Computed values

| Formula | Symmetry | Theory | Remark | ΔEf [eV per atom] |
|---|---|---|---|---|
| MoAg2 | Immm | WC | doubtful: it includes the strain energy of another functional's geometry | 0.59 |
| VReRuP | I-4 | r²SCAN | - | -0.50 |
| SrZn(CO3)2 | I-42d | r²SCAN | - | -1.98 |
| PbPd2Te6 | P-3m1 | r²SCAN | - | -0.26 |
| LiVMoCl6 | R3 | r2SCAN+U | - | -1.52 |
| NbNi2Pt6 | P-31m | GGA-PBE | - | -0.31 |
| CuBS2 | P-4m2 | r2SCAN+rVV10 | - | -0.38 |
| CsYbCl3 | Imma | GGA-PBE | - | -2.24 |
| SrTeO3 (strontium tellurite) | P2_1/c | r²SCAN | - | -2.09 |
| HfNiSi | F-43m | GGA-PBE | - | -0.78 |
| Nb2BeB2 | P4/mbm | r²SCAN | - | -0.54 |
| ordered ReS1.25Te0.75 | Pm | LDA | doubtful: it includes the strain energy of another functional's geometry | -0.30 |
| KZnAs | P6_3/mmc | r2SCAN+rVV10 | - | -0.59 |
| Mn2V4O13 | C2/m | r2SCAN+U+rVV10 | - | -2.18 |
| NaLuF4 (sodium lutetium fluoride) | P1 | r²SCAN | - | -3.95 |
| Bi2GeSe4 | R3m | r2SCAN+rVV10 | - | -0.34 |
| ZnSnN2 | Pmc21 | HSE | - | 0.02 |
| HfCo3B2 | R-3m | GGA-PBE | - | -0.59 |
| Rb2MgNi2Se4 | Fmmm | r2SCAN+rVV10 | - | -0.87 |
| HfSe2 (hafnium diselenide) | P4_2/mnm | r²SCAN | - | -1.40 |
| YCo(BO3)2 | R-3 | GGA-PBE | - | -2.34 |
| ordered CsHg0.5Cd0.5Br3 | P-3m1 | r2SCAN+rVV10 | - | -1.33 |
| SrY3Pt2As4 | R3m | r²SCAN | - | -1.46 |
| Li2ThN2 | P-3m1 | r²SCAN | - | -1.21 |